Computed values

Task: estimate the DFT-PBEsol result for PdZr8 (I4/mmm).
Answer: conventional cell volume 376.9 Å³ and number of formula units Z 2

Task: estimate the DFT-PBEsol result for BeO2 (Pa-3).
Answer: conventional cell volume (12 atoms) 78.00 Å³ and volume per atom 6.500 Å³

Q: What does DFT-PBEsol give for La5YAu4Li2 (I4mm)?
A: The conventional cell volume (24 atoms) is 625.2 Å³ and the volume per atom is 26.05 Å³.

Task: estimate the GFN1-xTB (tight binding) result for GeSi7 (Amm2).
Answer: conventional cell volume 356.2 Å³ and number of atoms in the cell 16

Q: What does DFT (r2SCAN) give for Cu5FCl4 (I4/mmm)?
A: The conventional cell volume (Z = 2) is 330.6 Å³.

Task: estimate the r²SCAN+D3(BJ)+SOC result for Ga4NP2Bi (Pmm2).
Answer: conventional cell volume (Z = 1) 159.5 Å³

Task: estimate the DFT (r2SCAN) result for Au5Cu3Sn8 (C2/m).
Answer: conventional cell volume (32 atoms) 680.4 Å³

Q: What does r²SCAN+SOC give for AsNbP2Ta2 (Amm2)?
A: The conventional cell volume is 196.5 Å³ and the number of atoms in the cell is 12.